According to PET-OMAD-S (machine-learned potential), intermetallic La3Al2Sn2 (Immm, no. 71) has a conventional cell volume (Z = 2) of 394.0 Å³.
At the rigid-ion Morse (force field) level, magnesium metagermanate (MgGeO3) (C2/m, no. 12) shows a cell volume V of 221.6 Å³ and a number of atoms in the cell of 20.
At the r²SCAN level, Na3CuHg2Ge2S8 (C2) shows a unit cell volume of 755.1 Å³ and a number of formula units Z of 2.
At the PBEsol level, hafnium niobium boride (HfNb3B8) (P6/mmm, no. 191) shows a volume of the conventional unit cell (12 atoms) of 110.9 Å³ and a volume per atom of 9.241 Å³.
At the r2SCAN+rVV10 level, titanium tungsten sulfide (TiWS4) (Cm, no. 8) shows a cell volume of 2919 Å³, a number of formula units Z of 26 and a volume per atom of 18.71 Å³.
According to MACE-MPA-0 (machine-learned potential), RuIrNiSi6 (P3m1) has a cell volume (Z = 1) of 133.4 Å³ and a volume per atom of 14.82 Å³.
According to r2SCAN+rVV10, cobalt vanadium selenide (CoVSe4) (Pmn2_1, no. 31) has a conventional cell volume of 465.4 Å³ and a number of formula units Z of 4.
According to PBEsol, intermetallic Ta2CuAl (P4/mmm, no. 123) has a volume of the conventional unit cell (4 atoms) of 61.80 Å³ and a volume per atom of 15.45 Å³.
According to PBEsol, SiGe7 (R3, no. 146) has a volume of the conventional unit cell (hexagonal axes) of 493.3 Å³ and a number of formula units Z of 3.
According to HSE06, LaInSeTe (R3m, no. 160) has a volume of the conventional unit cell (hexagonal axes) of 417.9 Å³ and a number of formula units Z of 3.
According to r²SCAN, fluorite-type cobalt disilicide has a unit cell volume (12 atoms) of 150.0 Å³.
According to LDA, LaGa3Al (I4mm) has a unit cell volume (Z = 2) of 197.1 Å³.
According to r²SCAN, Ag2PbP2O7 (P-1) has a unit-cell volume (24 atoms) of 334.3 Å³.
According to r²SCAN, Sc2Sb (P4/nmm) has a unit-cell volume (Z = 2) of 139.4 Å³.
At the PBE level, ReSTe (F-43m, no. 216) shows a unit cell volume of 1055 Å³ and a number of atoms in the cell of 48.
At the MS-PBEl level, lead mercury tin telluride (Pb3HgSn2Te6) (Amm2, no. 38) shows a unit cell volume (24 atoms) of 780.7 Å³.
At the r2SCAN+rVV10 level, intermetallic TiAu2 (P4/nmm, no. 129) shows a cell volume V (6 atoms) of 101.9 Å³.
At the PET-OMat-S (machine-learned potential) level, tantalum chromium aluminum carbide (Ta2Cr2AlC3) (P6_3/mmc, no. 194) shows a conventional cell volume (Z = 2) of 184.7 Å³.
At the r²SCAN level, ZrGeSi (I4_1/amd, no. 141) shows a unit cell volume of 420.5 Å³ and a number of formula units Z of 8.
According to HSE06, PtV2Ge4 (R-3m) (remark: doubtful) has a volume of the conventional unit cell (hexagonal axes) of 368.5 Å³ and a number of formula units Z of 3.
At the PBEsol level, sodium gold selenide (NaAuSe) (F-43m, no. 216) shows a cell volume (Z = 4) of 259.3 Å³ and a volume per atom of 21.61 Å³.
At the revPBE+D3(BJ) level, GaAl6As5Sb2 (R3m) shows a volume of the conventional unit cell (hexagonal axes, 42 atoms) of 1008 Å³ and a volume per atom of 24.00 Å³.
At the r²SCAN level, Li2MgW2O8 (P-1) shows a unit-cell volume of 135.5 Å³ and a number of formula units Z of 1.
According to r²SCAN, Fe3Ge4As3 (R-3m, no. 166) has a unit-cell volume (hexagonal axes, 60 atoms) of 867.6 Å³.